monoclinic Lu1 P1 S4 (P2_1/c)
functional: r²SCAN+rVV10
G-modulus: 14.1 GPa
elastic modulus: 35.7 GPa
transverse contraction ratio: 0.27
ρ_calc: 4.04 g/cm^3
bulk modulus under hydrostatic loading: 22.2 GPa
AU: 3.3